| formula | symmetry | functional | remark | result |
|---|---|---|---|---|
| RhSn2 | Fm-3m | hybrid DFT (HSE06) | - | unit-cell volume (Z = 4) 252.7 Å³ |
| Ga₂AlN₃ | #156 | MACE-MPA-0+D3(BJ) (machine-learned potential) | - | unit-cell volume (6 atoms) 66.44 Å³ |
| CdAl₂SiN₄ | #36 | r2SCAN+rVV10 | - | unit-cell volume 355.2 Å³; number of atoms in the cell 32 |
| Mg₂Pb₃S₃Se₂ | #166 | DFT (PBEsol) | - | unit-cell volume (hexagonal axes) 704.1 Å³; number of atoms in the cell 30; volume per atom 23.47 Å³ |
| Y₅ScCu₄ | #123 | DFT (PBEsol) | - | unit-cell volume (10 atoms) 215.6 Å³ |
| SrSc4Te6 | Cmcm | r2SCAN+rVV10 | - | unit-cell volume 1253 Å³; number of atoms in the cell 44 |
| MgAs₄ | #14 | BEEF-vdW | - | unit-cell volume (10 atoms) 244.0 Å³; volume per atom 24.40 Å³ |
| rock-salt HfN | Fm-3m | revTPSS | - | unit-cell volume 91.80 Å³; number of formula units Z 4 |
| CoAg₅ | #65 | DFT (r2SCAN) | not the ground state | unit-cell volume (Z = 2) 198.2 Å³ |
| Zr2TaSi2 | P4/mbm | SevenNet-l3i5 (machine-learned potential) | - | unit-cell volume 177.2 Å³; number of formula units Z 2 |
| Co2In3 | C2/m | DFT (r2SCAN) | - | unit-cell volume 183.2 Å³; number of atoms in the cell 10 |
| PbSnSeTe | #156 | DFT (PBE) | - | unit-cell volume 171.8 Å³; number of formula units Z 1; volume per atom 42.95 Å³ |